Compound  Space group  Method  Result
orthorhombic Hg<sub>5</sub>SnSe<sub>4</sub>Te<sub>2</sub>  Pmm2  DFT-r2SCAN  cell parameter a 3.739 Å; b lattice parameter 12.23 Å; c-axis length 6.976 Å; theoretical density 8.808 g/cm³; nearest-neighbor distance averaged over all atoms 2.889 Å
NiRu3Al4  Pmmm  DFT-r2SCAN  a-axis plasma energy 5.3 eV; b-axis plasma energy 5.8 eV; ω<sub>p</sub> (E ∥ c) 5.0 eV